Within r²SCAN+rVV10, the (100) facet of K2MgCl4 (No. 227) is found to have a valence band maximum below the vacuum level of 7.2 eV.
Within r²SCAN+rVV10, Tl2PuTe2O8 (No. 2) is found to have a calculated smallest direct gap of 1.13 eV and a bandgap calculated with spin–orbit coupling (SOC) of 1.07 eV.
Within HSE06, Nb5Cr (No. 65) (under 20 GPa) is found to have a lowest zone-center optical phonon frequency (negative if imaginary) of 131.5 1/cm.
ScAg2Al (No. 225) was studied in r²SCAN, where its calculated energy band gap equals 0.0 eV.
A Sn_Bi center in α-BiTaO4 was studied in r²SCAN with HSE06 band edges (remark: further charges may be stable), where its trap level E_t − E_v (+1/−1) equals 1.97 eV and its trap depth E_c − E_t (+1/−1) equals 2.48 eV.
Within r²SCAN, substitutional C on the Si site at the C49-TiSi2(010)/Si(001) interface (areal density 0.84 × 10¹⁴ cm⁻²) (remark: another sort of site lies lower; the contact is strongly strained; an idealized interface; this method failed its lab check) is found to have an interface segregation energy E_seg with respect to bulk Si of -0.55 eV and an impurity segregation energy at the interface with respect to the C49-TiSi2 bulk of -0.59 eV.
SrRhGeSi2 (No. 107) was studied in r²SCAN+SOC, where its density of electronic states g(E) within roughly 0.4 eV on either side of the Fermi level equals 0.363 states/eV per atom.
In2GaSn (P4/mmm) was studied in r²SCAN (remark: metallic, and in good metals electrons carry most of the heat), where its B/G equals 10.8, its v_l equals 2.71 km s⁻¹, its transverse elastic wave velocity v_t equals 0.78 km s⁻¹, its mean acoustic wave velocity equals 0.89 km s⁻¹, its Debye temperature θ_D equals 91 K and its minimal lattice thermal conductivity (k_min) equals 0.28 W/(m K).
Within r²SCAN+rVV10, C30H34Co2N4O8 (No. 2) is found to have an energy above the convex hull of 143 meV/atom, an E_coh of 4.94 eV atom⁻¹ and a volumetric mass density of 1.68 g cm⁻³.
Within r²SCAN, CaY2Mg6 (P6/mmm) is found to have an electric field gradient (EFG) V_zz at magnesium nuclei of 1.34 ×10²¹ V/m², a Mg-site field-gradient asymmetry parameter of 0.63, a size of the Mg NMR quadrupolar coupling C_Q of 6.46 MHz and a highest NQR transition frequency for Mg of 1.81 MHz.
N on S's site in LaAg3P2S8 (C2/c) (site 8f at 0.14 0.25 0.31, in the growth that favours it most) was studied in r²SCAN with HSE06 band edges, where its E_f(q = +1, E_F = E_VBM) equals 2.98 eV, its E_f(q = 0, E_F = E_VBM) equals 2.46 eV and its E_f(q = -1, E_F = E_VBM) equals 3.18 eV.
Within r²SCAN, LaZn2Sn2 (No. 63) is found to have a DOS at the Fermi level of 0.30 per eV per atom.
BaTbAgS3 (C2/m) was studied in r²SCAN+rVV10, where its volume per atom equals 24 Å3/atom.
Within r²SCAN+rVV10 with HSE06 band edges, arsenic telluride (100) with a SrSn (001) overlayer (remark: this method failed a lab check: a barrier's change between two metals on one substrate) is found to have an n-type Schottky barrier height of 0.08 eV and a p-type Schottky barrier height of 0.58 eV.
The (100) surface of Rb2AsOF5 (I4mm) (5.9 Å film) was studied in PBEsol+D3(BJ) (remark: doubtful: it includes the strain energy of another functional's geometry), where its E_surf equals 0.3 J/m^2.
Within r²SCAN, Pa2TeO8 (C2/m) is found to have a B/G of 2.17, a v_l of 5.57 km s⁻¹, a transverse elastic wave velocity v_t of 2.98 km s⁻¹, a mean acoustic wave velocity of 3.33 km s⁻¹, a Debye temperature θ_D of 422 K and a minimal lattice thermal conductivity (k_min) of 1.2 W/(m K).